{"formula": "rhombohedral CaZn2WO6", "sg": "R3", "xc": "r2SCAN meta-GGA", "conventional cell volume (hexagonal axes) [Å³]": 356.3, "number of formula units Z": 3}
{"formula": "tetragonal Hf2Pd", "sg": "I4/mmm", "xc": "DFT (PBEsol)", "conventional cell volume [Å³]": 112.9, "number of formula units Z": 2}
{"formula": "monoclinic Hf2Zr2CN", "sg": "C2", "xc": "MACE-MPA-0 (machine-learned potential)", "conventional cell volume [Å³]": 196.0, "number of formula units Z": 2, "volume per atom [Å³]": 16.33}
{"formula": "Cd6Cu", "sg": "R-3", "xc": "vdW-DF3-opt1", "conventional cell volume (hexagonal axes) [Å³]": 411.7, "number of formula units Z": 3}
{"formula": "FeRhO2(SO4)", "sg": "P2/c", "xc": "r2SCAN+U+rVV10", "conventional cell volume (18 atoms) [Å³]": 189.5, "volume per atom [Å³]": 10.53}
{"formula": "orthorhombic NaLiBeF4", "sg": "Cmcm", "xc": "r2SCAN meta-GGA", "conventional cell volume [Å³]": 287.3, "number of atoms in the cell": 28, "volume per atom [Å³]": 10.26}
{"formula": "orthorhombic LaTaSe4", "sg": "Cmc2_1", "xc": "r2SCAN meta-GGA", "conventional cell volume [Å³]": 640.2, "number of formula units Z": 4}
{"formula": "rhombohedral SrPtF6", "sg": "R-3", "xc": "r2SCAN meta-GGA", "conventional cell volume (hexagonal axes) [Å³]": 376.8, "number of atoms in the cell": 24}
{"formula": "tetragonal La2RhIr3Si4", "sg": "P-4m2", "xc": "r2SCAN meta-GGA", "conventional cell volume [Å³]": 176.0, "number of formula units Z": 1}
{"formula": "monoclinic MgHg2STe2", "sg": "Cm", "xc": "DFT (PBEsol)", "conventional cell volume (Z = 2) [Å³]": 366.8}
{"formula": "monoclinic GaAl6NAs6", "sg": "Cm", "xc": "MACE-MPA-0 (machine-learned potential)", "conventional cell volume (Z = 2) [Å³]": 594.9, "volume per atom [Å³]": 21.25}
{"formula": "orthorhombic Ga3AlBAs5", "sg": "Imm2", "xc": "PET-MAD-S 1.6 (machine-learned potential)", "conventional cell volume (Z = 2) [Å³]": 416.9, "volume per atom [Å³]": 20.84}
{"formula": "orthorhombic Cu2CdSiS2Te2", "sg": "Fmm2", "xc": "DFT-LDA", "conventional cell volume [Å³]": 714.8, "number of formula units Z": 4}
{"formula": "rhombohedral Na2AgRhCl6", "sg": "R3", "xc": "HSE06 hybrid DFT", "conventional cell volume (hexagonal axes, Z = 3) [Å³]": 766.1, "volume per atom [Å³]": 25.54}
{"formula": "trigonal AlSnO3", "sg": "P-31m", "xc": "DFT (PBEsol)", "conventional cell volume (Z = 2) [Å³]": 138.5, "volume per atom [Å³]": 13.85}
{"formula": "Cs8Pb7HgBr24", "sg": "P-1", "xc": "r2SCAN+rVV10", "conventional cell volume [Å³]": 1542, "number of atoms in the cell": 40}